First-principles data

[PBE+D3(BJ)] α-MgCl2 (space group R-3m): cell volume V (hexagonal axes, Z = 3) = 199.1 Å³, volume per atom = 22.12 Å³
[MS2] N2Sc3Sn2Ti (space group P3m1): cell volume V (Z = 1) = 129.3 Å³
[r2SCAN meta-GGA] Ge4IrRu3Y2 (space group P-4m2): cell volume V = 176.0 Å³, number of formula units Z = 1
[r2SCAN+rVV10] C12H12N2O2S2Zn (space group Fdd2): cell volume V (248 atoms) = 2497 Å³
[r2SCAN meta-GGA] TmPd2In (space group Fm-3m): cell volume V = 297.8 Å³, number of atoms in the cell = 16, volume per atom = 18.61 Å³
[DFT (PBEsol)] AuCo4In3 (space group P-6m2): cell volume V = 130.2 Å³, number of atoms in the cell = 8, volume per atom = 16.27 Å³
[r2SCAN+U] CrF3 (space group Imma): cell volume V (16 atoms) = 200.2 Å³
[PET-MAD-S 1.6 (machine-learned potential)] HgAlTlSnBr4 (space group Cm): cell volume V (Z = 2) = 518.3 Å³, volume per atom = 32.39 Å³
[PET-OMat-S (machine-learned potential)] CFe2Ga (space group C2/m) (remark: not the ground state): cell volume V = 85.96 Å³, number of atoms in the cell = 8, volume per atom = 10.74 Å³
[r2SCAN+rVV10] GeO6Pa2 (space group Cc): cell volume V = 526.7 Å³, number of atoms in the cell = 36
[PET-MAD-S 1.6 (machine-learned potential)] CdPb4Te5 (space group P-6m2): cell volume V (20 atoms) = 829.8 Å³, volume per atom = 41.49 Å³
[PET-OMat-S (machine-learned potential)] Ba2HfS2Se2 (space group I4/mmm): cell volume V = 409.7 Å³, number of atoms in the cell = 14